{"compound": "CrTiN2 (chromium titanium nitride)", "space_group": "P4/mmm, tetragonal", "method": "MACE-MPA-0 (machine-learned potential)", "cell volume (4 atoms) [Å³]": 35.28}
{"compound": "LaYPt2 intermetallic", "space_group": "Amm2, orthorhombic", "method": "DFT-LDA", "conventional cell volume (8 atoms) [Å³]": 178.4, "volume per atom [Å³]": 22.30}
{"compound": "KAg11V4O16", "space_group": "Pbca", "method": "HSE06 hybrid DFT", "unit-cell volume (128 atoms) [Å³]": 1934, "volume per atom [Å³]": 15.11}
{"compound": "MgLiBi", "space_group": "P4/nmm", "method": "rev-vdW-DF2", "unit cell volume (Z = 2) [Å³]": 142.4}
{"compound": "Fe3CoPtNi intermetallic", "space_group": "Amm2, orthorhombic", "method": "DFT (PBEsol)", "conventional cell volume (12 atoms) [Å³]": 139.9}
{"compound": "Lu2MnSe4", "space_group": "Fd-3m", "method": "r2SCAN+rVV10", "unit cell volume (Z = 8) [Å³]": 1462}
{"compound": "fcc Ag", "method": "CHGNet 0.3.0 (machine-learned potential)", "unit cell volume [Å³]": 71.94, "number of atoms in the cell": 4, "volume per atom [Å³]": 17.99}
{"compound": "Bi2TiO5 (bismuth titanium oxide)", "space_group": "Cmc2_1, orthorhombic", "method": "DFT-LDA", "volume of the unit cell (32 atoms) [Å³]": 472.4}
{"compound": "HfWMo2N4 (hafnium tungsten molybdenum nitride)", "space_group": "P2/m, monoclinic", "method": "r2SCAN meta-GGA", "unit cell volume (8 atoms) [Å³]": 83.24, "volume per atom [Å³]": 10.41}
{"compound": "IrCu intermetallic", "space_group": "I4_1/amd, tetragonal", "method": "r2SCAN meta-GGA", "cell volume [Å³]": 103.8, "number of formula units Z": 4}
{"compound": "CaTaO2N", "space_group": "Pmc2_1, orthorhombic", "method": "vdW-DF2", "unit cell volume (20 atoms) [Å³]": 261.4, "volume per atom [Å³]": 13.07}
{"compound": "Zr3NbGa2N2 (zirconium niobium gallium nitride)", "space_group": "P3m1, trigonal", "method": "HSE06 hybrid DFT", "cell volume V (Z = 1) [Å³]": 123.5}
{"compound": "Th2TcCuSb4", "space_group": "P-4m2", "method": "DFT (PBEsol)", "cell volume V [Å³]": 187.6, "number of atoms in the cell": 8, "volume per atom [Å³]": 23.45}
{"compound": "TaCBr", "space_group": "P3m1, trigonal", "method": "r2SCAN+rVV10", "unit cell volume (Z = 1) [Å³]": 56.52}
{"compound": "SrMg16Al12 intermetallic", "space_group": "I-43m, cubic", "method": "r2SCAN meta-GGA", "unit cell volume (58 atoms) [Å³]": 1173}
{"compound": "Sr2HfSnO6 (strontium hafnium tin oxide)", "space_group": "P4/mcc, tetragonal", "method": "DFT (PBEsol)", "unit-cell volume (20 atoms) [Å³]": 267.8, "volume per atom [Å³]": 13.39}
{"compound": "Ho8Cr7O28(NO4)", "space_group": "I222, orthorhombic", "method": "r2SCAN+U", "unit cell volume [Å³]": 1216, "number of atoms in the cell": 96, "volume per atom [Å³]": 12.67}
{"compound": "HfTiC2 (hafnium titanium carbide)", "space_group": "R-3m, rhombohedral", "method": "DFT (PBEsol)", "cell volume (hexagonal axes, 12 atoms) [Å³]": 133.7, "volume per atom [Å³]": 11.14}
{"compound": "CuAu-type AgInS2", "method": "r2SCAN meta-GGA", "cell volume [Å³]": 98.10, "number of formula units Z": 1}
{"compound": "Yb4Mn2Sn5 intermetallic", "space_group": "C2/m, monoclinic", "method": "r2SCAN meta-GGA", "volume of the unit cell [Å³]": 556.2, "number of formula units Z": 2, "volume per atom [Å³]": 25.28}
{"compound": "Sr2PdIn3 intermetallic", "space_group": "Cm, monoclinic", "method": "HSE06 hybrid DFT", "unit cell volume [Å³]": 335.6, "number of atoms in the cell": 12}
{"compound": "Ba2IrO4 (barium iridium oxide)", "space_group": "I4/mmm, tetragonal", "method": "r2SCAN meta-GGA", "conventional cell volume (14 atoms) [Å³]": 215.2}
{"compound": "Ta3WC2N2", "space_group": "Pmm2, orthorhombic", "method": "PET-OMAD-S (machine-learned potential)", "cell volume (Z = 1) [Å³]": 85.80, "volume per atom [Å³]": 10.72}
{"compound": "NiAgAl2 intermetallic", "space_group": "R3m, rhombohedral", "method": "DFT-LDA", "volume of the unit cell (hexagonal axes, Z = 3) [Å³]": 168.2}
{"compound": "SnGe5Si2", "space_group": "P3m1", "method": "DFT (PBEsol)", "unit cell volume [Å³]": 186.7, "number of formula units Z": 1}
{"compound": "ScNiGe (scandium nickel germanide)", "space_group": "P-62m, hexagonal", "method": "r2SCAN meta-GGA", "volume of the unit cell [Å³]": 137.6, "number of formula units Z": 3}
{"compound": "PtNiCuAl3", "space_group": "P4mm", "method": "r2SCAN+rVV10", "unit cell volume [Å³]": 77.66, "number of formula units Z": 1}
{"compound": "BiSb7O4S8", "space_group": "I4mm, tetragonal", "method": "rev-vdW-DF2", "cell volume (40 atoms) [Å³]": 810.2}
{"compound": "LaZr2Ni", "space_group": "P4/mmm", "method": "r2SCAN+rVV10", "cell volume (4 atoms) [Å³]": 86.40, "volume per atom [Å³]": 21.60}
{"compound": "TlI5 (thallium iodide)", "space_group": "Immm, orthorhombic", "method": "r2SCAN+rVV10", "unit cell volume [Å³]": 1065, "number of atoms in the cell": 24, "volume per atom [Å³]": 44.38}
{"compound": "Ca2LuSbO6", "space_group": "C2/m, monoclinic", "method": "DFT (PBEsol)", "conventional cell volume (Z = 2) [Å³]": 259.0}
{"compound": "FeHfF6", "space_group": "P-1", "method": "r2SCAN+U", "unit cell volume (8 atoms) [Å³]": 121.8}